| crystal | symmetry | case | method | zero phonon line (hole capture at charge -1) [eV] | relaxation energy (hole capture at charge -1) [eV] | mean phonon energy (hole capture at charge -1) [meV] | lower bound on the Huang Rhys factor (hole capture at charge -1) | classical barrier to nonradiative capture (hole capture at charge -1) [eV] | emission peak if radiative (hole capture at charge -1) [eV] |
|---|---|---|---|---|---|---|---|---|---|
| CdZnSe2 | P-4m2 | F on Se's site | r²SCAN+rVV10 with HSE06 band edges | 1.23 | 0.53 | 18 | 28.5 | 0.23 | 0.70 |